With r2SCAN, we obtain for BaCaMg4P4 [Cmmm, No. 65] a unit cell volume of 456.3 Å³ and a number of formula units Z of 2.

Calculations on SrMg2Sb2 [I4/mmm, No. 139] with Hartree-Fock yield a unit cell volume of 324.7 Å³ and a number of formula units Z of 2.

With Hartree-Fock, we obtain for NaAg3ZrSeS3 [R3m] a unit cell volume (hexagonal axes) of 886.6 Å³ and a number of formula units Z of 3.

With r²SCAN+rVV10, we obtain for Ba4Nb6O19 [I23, No. 197] a unit cell volume of 875.8 Å³ and a number of atoms in the cell of 58.